Computed values

[HSEsol+SOC] TaRuN₂ (space group P321): cell volume = 128.3 Å³, number of formula units Z = 3
[GGA-PBEsol] MgAg₂SnSe₄ (space group P4̄2m): cell volume = 213.7 Å³, number of formula units Z = 1
[r2SCAN+rVV10] Rb₃TlAu₆Se₅ (space group P6̄2c): cell volume = 876.9 Å³, number of atoms in the cell = 30
[r²SCAN] zinc blende Si₀.₅Ge₀.₅: cell volume = 171.6 Å³, number of atoms in the cell = 8
[r²SCAN] LaMg₄Ni (space group Pmma): cell volume (12 atoms) = 273.6 Å³, volume per atom = 22.80 Å³
[r²SCAN] Cu₂UO₂(AsO₄)₂ (space group C2/m): cell volume (30 atoms) = 423.3 Å³, volume per atom = 14.11 Å³
[r²SCAN] Ag₄Au₅Cu (space group P2/m): cell volume (10 atoms) = 168.6 Å³
[GGA-PBEsol] Ge₂Si₉C (space group P3m1): cell volume (12 atoms) = 225.7 Å³, volume per atom = 18.81 Å³
[B3LYP] ordered Ba₀.₆Sr₀.₄TiO₃ (space group C2/m): cell volume = 632.0 Å³, number of atoms in the cell = 50
[PET-OMAD-S (machine-learned potential)] full-Heusler TiFe₂Sn: cell volume = 211.7 Å³, number of atoms in the cell = 16, volume per atom = 13.23 Å³
[HSE] BaLu2O4 (space group Fd-3m): cell volume = 946.8 Å³, number of atoms in the cell = 56
[GGA-PBEsol] Pt₂CuAl₄ (space group P4/mmm): cell volume (7 atoms) = 105.7 Å³
[r²SCAN] Tl₂ZnSnF₆ (space group R3̄): cell volume (hexagonal axes) = 501.3 Å³, number of atoms in the cell = 30
[EAM (force field)] Pt₂CuAl₅ (space group Cmmm) (remark: doubtful: it relaxed to a cell whose proportions differ from the given one's by over 8%): cell volume = 241.9 Å³, number of atoms in the cell = 16
[r2SCAN+rVV10] CsTaAs₂ (space group I4̄2d): cell volume (Z = 4) = 589.8 Å³
[DFT-LDA] AuCdSb (space group F4̄3m): cell volume = 272.9 Å³, number of atoms in the cell = 12
[r2SCAN+rVV10] HfTi₃N (space group Pmn2₁): cell volume (10 atoms) = 154.2 Å³
[GGA-PBEsol] KSrZrNbO₆ (space group F4̄3m): cell volume = 535.7 Å³, number of atoms in the cell = 40
[optB88-vdW] NaPb (space group Pm3̄m): cell volume = 57.87 Å³, number of atoms in the cell = 2, volume per atom = 28.93 Å³
[PET-MAD-S 1.6 (machine-learned potential)] Mg₂Sc₃Zr (space group P4/mmm): cell volume = 143.2 Å³, number of atoms in the cell = 6
[vdW-DF-cx] MgLu2Al (space group Fm-3m): cell volume = 360.4 Å³, number of formula units Z = 4
[r²SCAN] NaNb₄C₃As₂ (space group R3̄m): cell volume (hexagonal axes) = 434.1 Å³, number of atoms in the cell = 30
[SevenNet-0 (machine-learned potential)] Mn₃Pt₅ (space group P2/m): cell volume (Z = 1) = 121.1 Å³
[r2SCAN+rVV10] Tl₂CuAuCl₆ (space group I4/mmm): cell volume (Z = 2) = 495.6 Å³